Calculated properties

Calculations on Zn₅Mn (Cmmm) with r2SCAN yield a magnetic moment per atom of 0.00 μB per atom.
Calculations on Ru₄₇Co₁₆Mg (Cm) with r2SCAN yield a magnetic moment per atom of 0.01 μB per atom.
Calculations on LaMg3Co (P21/m) with r2SCAN yield a magnetic moment per atom of 0.00 μB per atom.
With r2SCAN, we obtain for BaCuPuO5 (C2/c) a magnetic moment per atom of 0.12 μB per atom.
Calculations on Sc3Ni8Rh (R3m) with r2SCAN yield a magnetic moment per atom of 0.21 μB per atom.
With AM05, we obtain for Hf3TaMn4 (P4/mmm) (remark: doubtful: the run may have ended in a false, metastable or unconverged electronic or spin state) a magnetic moment per atom of 0.00 μB per atom.
With r2SCAN, we obtain for Ti2TaMoCo12 (Fmm2) (remark: doubtful) a magnetic moment per atom of 0.75 μB per atom.
Calculations on Gd6Al2SiS14 (P3) with r2SCAN yield a magnetic moment per atom of 0.00 μB per atom.
Calculations on V₇Ta₃Si₆ (P6̄2m) with PBEsol yield a magnetic moment per atom of 0.00 μB per atom.
Calculations on Ni₂₁Ge₂B₆ (Fm3̄m) with r2SCAN yield a magnetic moment per atom of 0.05 μB per atom.
Calculations on Sc4NiTe (Pnma) with r2SCAN yield a magnetic moment per atom of 0.00 μB per atom.
With r2SCAN, we obtain for CoFe₃P₄ (Pm) a magnetic moment per atom of 0.07 μB per atom.